In (110) on a HoMg (100) substrate by r2SCAN+rVV10 => separation work 2.35 J/m^2, closest atomic contact across the interface 3.04 Å, work function difference (film minus the substrate) 1.05 eV
BaF<sub>2</sub> (111) on a MgTe (10-10) substrate by r2SCAN+rVV10 => separation work 0.828 J/m^2, closest atomic contact across the interface 1.90 Å, interface dipole potential step ΔV -1.31 eV
LaRu<sub>2</sub> (111) on an Ag (111) substrate by r2SCAN+rVV10 => separation work 2.03 J/m^2, closest atomic contact across the interface 2.77 Å, work function difference (film minus the substrate) -1.71 eV
Ca (110) on a MgSc<sub>2</sub>S<sub>4</sub> (110) substrate by r2SCAN+rVV10 (remark: this method failed a lab check: work of separation) => separation work 1.44 J/m^2
CoSi (111) on a Ti<sub>3</sub>B<sub>4</sub> (001) substrate, fit 2 by r2SCAN+rVV10 => separation work 4.31 J/m^2, closest atomic contact across the interface 2.23 Å, work function difference (film minus the substrate) 1.10 eV
I4/mmm HfH2(101) on I-42d AgAlTe2(101), fit 2 by r2SCAN+rVV10 (remark: this method failed a lab check: work of separation) => separation work 1.06 J/m^2
BaPdS<sub>2</sub> (010) on an AlInP<sub>2</sub> (100) [zincblende (110)] substrate by r2SCAN+rVV10 => separation work 0.723 J/m^2, closest atomic contact across the interface 2.67 Å, interface dipole potential step ΔV -2.22 eV
ZnSnP<sub>2</sub> (110) on a CdTe (110) substrate by r2SCAN+rVV10 => separation work 0.58 J/m^2, closest atomic contact across the interface 2.46 Å, interface dipole potential step ΔV 0.57 eV
YSe (100) on a Nd<sub>2</sub>O<sub>2</sub>S (0001) substrate by r2SCAN+rVV10 (remark: this method failed a lab check: work of separation) => separation work 0.89 J/m^2
Mg<sub>2</sub>V<sub>2</sub>O<sub>7</sub> (001) on a CuGaS<sub>2</sub> (110) substrate by r2SCAN+rVV10 => separation work 0.478 J/m^2, closest atomic contact across the interface 1.95 Å, interface dipole potential step ΔV -0.609 eV
ZnSe (110) on a CuScO<sub>2</sub> (11-20) substrate, fit 3 by r2SCAN+rVV10 => separation work 0.790 J/m^2, closest atomic contact across the interface 2.06 Å, interface dipole potential step ΔV 1.51 eV
ZnO (11-20) on a FeS<sub>2</sub> (100) substrate by r2SCAN+rVV10 => separation work 1.90 J/m^2, closest atomic contact across the interface 2.16 Å, interface dipole potential step ΔV -0.15 eV
MoSe<sub>2</sub> (0001) on an AlInN<sub>2</sub> (100) [wurtzite (11-20)] substrate by r2SCAN+rVV10 => separation work 0.46 J/m^2, closest atomic contact across the interface 3.03 Å, interface dipole potential step ΔV -0.14 eV
NbAu<sub>2</sub> (10-10) on a ZrIr<sub>3</sub> (111) substrate by r2SCAN+rVV10 => separation work 5.60 J/m^2, closest atomic contact across the interface 2.59 Å, work function difference (film minus the substrate) -0.753 eV
Fm-3m BaF2(111) on P-3m1 Er2O2Se(0001) by r2SCAN+rVV10 => separation work 0.632 J/m^2, closest atomic contact across the interface 2.16 Å, interface dipole potential step ΔV -1.23 eV
TiO<sub>2</sub> (100) (P4<sub>2</sub>/mnm) on an YNbO<sub>4</sub> (010) substrate by r2SCAN+rVV10 => separation work 0.681 J/m^2, closest atomic contact across the interface 1.94 Å, interface dipole potential step ΔV 0.419 eV
LaCu<sub>2</sub> (0001) on a NbRh<sub>3</sub> (111) substrate, fit 3 by r2SCAN+rVV10 => separation work 3.64 J/m^2, closest atomic contact across the interface 2.49 Å, work function difference (film minus the substrate) -0.791 eV
Ti<sub>2</sub>GaN (0001) on an YScO<sub>3</sub> (100) substrate by r2SCAN+rVV10 (remark: this method failed a lab check: work of separation) => separation work 2.35 J/m^2
Fm-3m NaF(100) on P21/c LaVO4(010), fit 2 by r2SCAN+rVV10 => separation work 0.399 J/m^2, closest atomic contact across the interface 2.27 Å, interface dipole potential step ΔV -0.992 eV
Al (100) on a BaGeO<sub>3</sub> (001) substrate by r2SCAN+rVV10 (remark: this method failed a lab check: work of separation) => separation work 0.79 J/m^2
cubic CdS (110) on a Sb<sub>2</sub>Se<sub>3</sub> (100) substrate by r2SCAN+rVV10 => separation work 0.360 J/m^2, closest atomic contact across the interface 3.09 Å, interface dipole potential step ΔV 0.644 eV
NaF (001)–TiAl (101) interface by r2SCAN+rVV10 (remark: this method failed a lab check: a work of adhesion's change between two substrates) => ideal work of separation (W<sub>sep</sub>) 0.47 J/m^2, adhesion energy W<sub>ad</sub> (capped at twice the metal's surface energy) 0.47 J/m^2, equilibrium wetting angle θ<sub>eq</sub> 140 degrees
I4/mmm In(101) on P63/mmc Ti3AlC2(0001) by r2SCAN+rVV10 => separation work 3.21 J/m^2, closest atomic contact across the interface 2.93 Å, work function difference (film minus the substrate) -0.866 eV
LaS (100) on an Ir (100) substrate by r2SCAN+rVV10 => separation work 3.05 J/m^2, closest atomic contact across the interface 2.48 Å, work function difference (film minus the substrate) -3.75 eV
I4/mmm Ba2SnO4(001) on Pmmm KAuO2(010) by r2SCAN+rVV10 => separation work 0.41 J/m^2, closest atomic contact across the interface 2.46 Å, interface dipole potential step ΔV 0.58 eV
PdAs<sub>2</sub> (100) on a cubic La (100) substrate by r2SCAN+rVV10 => separation work 2.69 J/m^2, closest atomic contact across the interface 2.72 Å, work function difference (film minus the substrate) 2.36 eV
AlB2-type YSi<sub>2</sub> (10-10) on a BaSiO<sub>3</sub> (001) substrate by r2SCAN+rVV10 (remark: this method failed a lab check: work of separation) => separation work 0.602 J/m^2
Pmn21 Cu3AsS4(010) on P63/m Si3N4(10-10) by r2SCAN+rVV10 => separation work 1.36 J/m^2, closest atomic contact across the interface 1.70 Å, interface dipole potential step ΔV -0.51 eV
Y<sub>2</sub>O<sub>3</sub> (110) on a cubic CdSe (110) substrate by r2SCAN+rVV10 => separation work 0.648 J/m^2, closest atomic contact across the interface 2.20 Å, interface dipole potential step ΔV -1.47 eV
TiO<sub>2</sub> (101) (I4<sub>1</sub>/amd) on a HfS<sub>2</sub> (0001) substrate by r2SCAN+rVV10 => separation work 0.27 J/m^2, closest atomic contact across the interface 2.83 Å, interface dipole potential step ΔV 0.05 eV
Sr<sub>3</sub>V<sub>2</sub>O<sub>8</sub> (01-12) on a CdF<sub>2</sub> (110) substrate by r2SCAN+rVV10 => separation work 1.32 J/m^2, closest atomic contact across the interface 2.17 Å, interface dipole potential step ΔV -0.203 eV
InSb (110) on a SrHfO<sub>3</sub> (001) substrate by r2SCAN+rVV10 => separation work 0.778 J/m^2, closest atomic contact across the interface 2.16 Å, interface dipole potential step ΔV 0.702 eV